| formula | space group | system | theory | outer atoms move out from slab middle (O) [Å] |
|---|---|---|---|---|
| TiVO3 | R-3 | (01-12) surface, ending in O over O and TiV | r2SCAN+U | -0.03 |